ordered HfGe1.5Si0.5 in No. 51 / the Boltzmann equation for a metal (r²SCAN, scaled by Ziman's formula, with PBEsol's spin-orbit correction) / phonon-limited resistivity at 77 K by Ziman's formula in r2SCAN, with any correction for spin-orbit coupling 3.18 μΩ cm
rock-salt HfN in Fm-3m, spin-orbit: if heavy / the Boltzmann equation for a metal (r²SCAN, scaled by Ziman's formula, with PBEsol's spin-orbit correction) / phonon-limited resistivity at 77 K by Ziman's formula in r2SCAN, with any correction for spin-orbit coupling 2.36 μΩ cm